Computed values

[RPA+ on HSE06's orbitals] SiC, O migration by the interstitial mechanism, 4H, charge -2 (remark: HSE06's own value at that k-point differs by 0.71 eV from that with the cell's usual sampling, so the defect's levels disperse or its state differs; this method missed its lab check): energy barrier for diffusion within the (0 0 1) plane = 3.16 eV
[r2SCAN meta-GGA] TiSn3O8 (titanium tin oxide) (Immm, no. 71): largest phonon frequency in the Brillouin zone = 787 1/cm, frequency of the highest longitudinal optical (LO) mode at the Γ point = 774 1/cm, average phonon frequency = 384 1/cm, θD (from mean phonon frequency) = 736 K, widest phononic band gap = 0 1/cm, energy of zero-point lattice vibrations = 71.4 meV per atom
[r2SCAN meta-GGA] SrMg2Pt3 intermetallic (P6/mmm, no. 191): average Sr Bader charge = 1.41 e, average Mg Bader charge = 1.56 e, average Pt Bader charge = -1.51 e
[r²SCAN with HSE06 band edges] GaAlP2 (gallium aluminum phosphide) (R3m, no. 160), substitutional Cr on the Ga site: emission FWHM at 300 K for hole capture in charge state -1 = 0.23 eV
[r2SCAN meta-GGA] Os in Al at 650 K: intergranular segregation free energy = -0.475 eV, solute segregation energy at the strongest trapping site = -0.595 eV, solute-induced volume change ΔV per solute atom = -7.948 Å3
[r²SCAN + spin-orbit coupling] YAsSe (Pnma, no. 62) (remark: The undoped crystal's own electrons and holes change the coefficient by 10 μV/K or more up to 10¹⁹ per cm³ at 300 K, up to 10²⁰ at 600 K and up to 10²⁰ at 900 K, and the second set's often at heavier doping and lower temperature too. Those values, of which some even have their sign reversed, hang on the gap, and on giving electrons and holes the same relaxation time. r2SCAN usually makes a gap too narrow): thermoelectric power of the undoped crystal at 600 K with density-of-states scattering = 8 μV/K, thermoelectric power of the undoped crystal at 900 K with density-of-states scattering = -35 μV/K
[GGA-PBEsol] Pt7Ag intermetallic (Fm-3m, no. 225): V/N = 15.1 Å³/atom
[r²SCAN+rVV10] BiZrCl2 (P-1): conduction-band effective mass = 0.72 m_e
[r2SCAN meta-GGA] Pd3Pt (P-6m2): Pt local moment = 0.40 μB
[HSE06 + spin-orbit coupling] BiGa2O2(AsO4) (C2/c, no. 15), n-type conduction: thermoelectric power at 900 K and a carrier density of 1e+18 cm⁻³ = -576 μV/K, thermoelectric power at 900 K and a carrier density of 1e+19 cm⁻³ = -378 μV/K, thermoelectric power at 900 K and a carrier density of 1e+20 cm⁻³ = -191 μV/K, thermoelectric power at 900 K and a carrier density of 1e+21 cm⁻³ = -52 μV/K
[DFT-LDA] Ta2NbRu intermetallic (Fm-3m, no. 225): V/N = 15.9 Å³/atom
[GGA-PBEsol] HgZn3SSe3 (Cm, no. 8), +2.4% biaxial strain parallel to (001), zero out-of-plane strain: conduction-band effective mass = 0.05 m_e
[a dielectric-dependent hybrid + spin-orbit coupling] LaScO3/LaLuxY1−xO3 (x = 0.75) interface, pseudomorphic on Ba0.5Pb0.5HfO3(001): computed Eg(first layer) = 6.013 eV, computed Eg(second layer) = 6.630 eV
[r2SCAN meta-GGA] Sr2Mg7 intermetallic (R-3m, no. 166): real relative permittivity (n² − k²) at 633 nm = -15, dielectric loss factor ε″ at 633 nm wavelength = 13
[r²SCAN+rVV10] Ba3InSe4Br (I4/mcm): vibrational Helmholtz energy A_vib at 50 K = 18 meV per atom, vibrational Helmholtz energy A_vib at 100 K = 10 meV per atom, vibrational Helmholtz energy A_vib at 200 K = -21 meV per atom, vibrational Helmholtz energy A_vib at 298 K = -63 meV per atom, vibrational Helmholtz energy A_vib at 600 K = -238 meV per atom, vibrational Helmholtz energy A_vib at 1000 K = -529 meV per atom
[r2SCAN meta-GGA] Mg2PdGa intermetallic (P63/mmc, no. 194): Vzz(Mg) = -0.44 ×10²¹ V/m², Mg quadrupolar asymmetry parameter ηQ = 0.00, magnitude of the Mg quadrupole coupling constant = 2.14 MHz, highest NQR transition frequency for Mg = 0.641 MHz, Vzz(Ga) = 13.2 ×10²¹ V/m², Ga quadrupolar asymmetry parameter ηQ = 0.00
[r²SCAN+U] Cu2RuO5 (copper ruthenium oxide) (C2/m, no. 12): net spin moment = 0.00 μ_B/atom
[rev-vdW-DF2] Mo3WTe8 (molybdenum tungsten telluride) (Imm2, no. 44), [100] axis strained by -2.4%, remaining dimensions unchanged: computed direct band gap = 0.859 eV
[r2SCAN meta-GGA] NiRhIr6 intermetallic (P4/mmm, no. 123): normalized volume derivative of the magnetic moment, (V/M)(dM/dV) = 2.98, bulk modulus (K) = 337 GPa
[GGA-PBEsol] TbScTe (terbium scandium telluride) (P4/nmm, no. 129): bulk modulus B0 = 75 GPa
[DFT-LDA] CuPt2AgAl4 intermetallic (Pmmm, no. 47): computed band gap Eg = 0.00 eV
[GGA-PBEsol] LiZr3O6 (lithium zirconium oxide) (Cm, no. 8): ΔHf = -3.16 eV per atom
[HSE06 hybrid DFT] PbSn5Se6 (lead tin selenide) (C2/m, no. 12), (010)-oriented surface, 12.7 Å thick layer (remark: doubtful: it includes the strain energy of another functional's geometry): surface energy = 0.16 J m-2
[r2SCAN meta-GGA] delta-NbNi3, +1% [010] uniaxial strain: wavenumber of the lowest-lying optical phonon at the Brillouin zone centre (negative if imaginary) = 142.9 1/cm
[r²SCAN+SOC] Ti2AgPtGa2 intermetallic (P-6m2, no. 187): V/N = 15.7 Å³/atom
[r2SCAN meta-GGA] Ba4Ir3O10 (barium iridium oxide) (Cmce, no. 64) (remark: may be too low, without LO-TO splitting): largest phonon frequency in the Brillouin zone = 723 1/cm
[r2SCAN meta-GGA] weberite-type Nd3NbO7 (Pnma, no. 62): valence-band separation Ev1 − Ev2 = 0.00 eV
[r2SCAN meta-GGA] La21Fe8Sn7C12 (lanthanum iron tin carbide) (Fm-3m, no. 225): 5d-projected local density of states at the Fermi level per eV per lanthanum atom = 0.34, 4f-projected local density of states at the Fermi level per eV per lanthanum atom = 0.048, 3d-projected local density of states at the Fermi level per eV per iron atom = 0.58, 5s-projected local density of states at the Fermi level per eV per tin atom = 0.005, 5p-projected local density of states at the Fermi level per eV per tin atom = 0.25, 2p-projected local density of states at the Fermi level per eV per carbon atom = 0.12
[r2SCAN meta-GGA] CsAgF3 (cesium silver fluoride) (I4/mcm, no. 140), for T = 300 K: κL = 1.7 W/mK, lattice thermal conductivity κ_pure of isotopically pure material = 1.7 W/mK, κL at 100 nm grain size = 1.5 W/mK, lattice component of thermal diffusivity = 0.78 mm²/s, isochoric volumetric heat capacity = 2.15 MJ/(m³ K), anharmonic phonon linewidth as a percentage of phonon frequency (weighted by heat capacity) = 6.1
[r2SCAN meta-GGA] K2LiBP2O8 (P21/c, no. 14): Vzz(Li) = 0.032 ×10²¹ V/m², Li quadrupolar asymmetry parameter ηQ = 0.32, magnitude of the Li quadrupole coupling constant = 0.031 MHz, highest NQR transition frequency for Li = 0.016 MHz, Vzz(B) = 0.156 ×10²¹ V/m², B quadrupolar asymmetry parameter ηQ = 0.83
[r2SCAN meta-GGA] Na3ScF6 (sodium scandium fluoride) (P21/c, no. 14): minimum scandium–fluorine bond distance d_min = 2.01 angstrom, minimum sodium–fluorine bond distance d_min = 2.21 angstrom
[r2SCAN meta-GGA] SrMg9Zn3 intermetallic (C2/m, no. 12): spectral extent of optical hyperbolicity = 0.00 eV, mean ε2 over 800–2500 nm (interband only, no Drude term) = 63